DFT results

formula  space group  case  theory  remark  result
BaMgAsF  P4/nmm  F vacancy, in the growth that favours it most  r2SCAN with HSE06 band edges  further charges may be stable  formation energy at the VBM for charge state +1 -1.27 eV
VMn2Br6  C2/m  -  r2SCAN+U+rVV10  -  Bader volume averaged over Mn sites 12.1 Å3; Bader volume averaged over V sites 12.2 Å3; Bader volume averaged over Br sites 33.6 Å3
B5N2SbPAs  Cm  -  DFT (r2SCAN)  -  average volume per atom 10.6 A^3/atom
ZnIr4La2Ge3  P-4m2  -  DFT (r2SCAN)  -  average Bader charge of La 1.65 e; average Bader charge of Ir -1.09 e; average Bader charge of Zn 0.35 e; average Bader charge of Ge 0.24 e
BaCu2Zn9  I41/amd  -  DFT (r2SCAN)  -  spectral extent of optical hyperbolicity 0.00 eV; avg. Im ε_inter for λ from 800 to 2500 nm 51
rhombohedral PbCsF3  -  p-type conduction  r2SCAN+SOC  -  Seebeck coefficient S at room temperature and doping concentration 1e+18 cm⁻³ 456 uV/K; Seebeck coefficient S at room temperature and doping concentration 1e+19 cm⁻³ 261 uV/K; Seebeck coefficient S at room temperature and doping concentration 1e+20 cm⁻³ 95 uV/K; Seebeck coefficient S at room temperature and doping concentration 1e+21 cm⁻³ 28 uV/K
CuC10O2N2H8S2  P-1  -  r2SCAN+rVV10  -  300 K effective density of valence-band states N_V 1.8e+20 cm^-3; energy separation to the next valence band of the same spin 0.21 eV; absolute energy difference between the majority- and minority-spin VBMs 0.12 eV
InCu4Ca  F-43m  Sr replacing Ca (Sr_Ca), 1 in 4  DFT (r2SCAN)  -  substitutional energy 0.66 eV
NpSc3Rb3S8  R-3m  -  r2SCAN+rVV10  -  cohesive energy 4.96 eV/atom; crystallographic density D_x 3.77 g/cm3; spin-orbit-corrected formation energy per atom -1.996 eV/atom
LaPdSb  P63/mmc  -  r2SCAN+rVV10  -  ΔH_f -1.26 eV/atom
ReAgLi2Cl8  P2/m  -  r2SCAN+rVV10  -  convex hull distance ΔE_hull 26 meV atom⁻¹; cohesive energy 3.30 eV/atom; crystallographic density D_x 3.77 g/cm3; spin-orbit-corrected formation energy per atom -1.223 eV/atom
calcium ferrite-type Al2MgO4  -  Al vacancy (V_Al), site 4c at 0.06 0.25 0.38  hybrid DFT (HSE06)  further charges may be stable  transition level (+/−) above E_v 1.34 eV; transition level (+/−) below E_c 5.79 eV; double acceptor level (−/2−) above E_v 1.40 eV; double acceptor level (−/2−) below E_c 5.73 eV; triple acceptor level (2−/3−) above E_v 1.97 eV; triple acceptor level (2−/3−) below E_c 5.16 eV